Simulation summary

Gd<sub>6</sub>Pt<sub>13</sub>Ge<sub>4</sub> (space group Im-3m, no. 229) / PBE+U / conventional cell volume 887.3 Å³ / number of formula units Z 2 / volume per atom 19.29 Å³
Rb2Ga2As2O (space group C2/m) / HSE06 / unit cell volume (Z = 2) 346.7 Å³ / volume per atom 24.77 Å³